{"formula": "ZnBeSe2", "sg": "I-42d, #122", "case": "vacant Se site", "xc": "r2SCAN with HSE06 band edges", "remark": "further charges may be stable", "(2+/0) thermodynamic transition level above the valence band edge [eV]": 1.31, "(2+/0) thermodynamic transition level below the conduction band edge [eV]": 2.30, "(0/2-) thermodynamic transition level above the valence band edge [eV]": 2.96, "(0/2-) thermodynamic transition level below the conduction band edge [eV]": 0.65}
{"formula": "cubic Y2O3", "sg": "Ia-3", "case": "Sn on Y's site, site 8a at 0 0 0", "xc": "DD-RSH-CAM", "(+/-) thermodynamic transition level above the valence band edge [eV]": 5.09, "(+/-) thermodynamic transition level below the conduction band edge [eV]": 1.96, "(-/2-) thermodynamic transition level above the valence band edge [eV]": 6.34, "(-/2-) thermodynamic transition level below the conduction band edge [eV]": 0.72, "(2-/3-) thermodynamic transition level above the valence band edge [eV]": 6.42, "(2-/3-) thermodynamic transition level below the conduction band edge [eV]": 0.63}
{"formula": "monoclinic HfO2", "case": "Y-Si pair (Y_Hf–Si_Hf)", "xc": "HSE06 hybrid DFT", "remark": "the host may rearrange around Si_Hf–Y_Hf(+1)", "(2+/+) thermodynamic transition level above the valence band edge [eV]": 0.20, "(2+/+) thermodynamic transition level below the conduction band edge [eV]": 5.48, "(+/0) thermodynamic transition level above the valence band edge [eV]": 0.34, "(+/0) thermodynamic transition level below the conduction band edge [eV]": 5.34}
{"formula": "Pb2B2O5", "sg": "P1, #1", "case": "vacant O site, site 1a at 0.9 0.43 0.41", "xc": "DD-RSH-CAM", "remark": "further charges may be stable", "(2+/0) thermodynamic transition level above the valence band edge [eV]": 3.03, "(2+/0) thermodynamic transition level below the conduction band edge [eV]": 1.68, "(0/2-) thermodynamic transition level above the valence band edge [eV]": 4.06, "(0/2-) thermodynamic transition level below the conduction band edge [eV]": 0.66}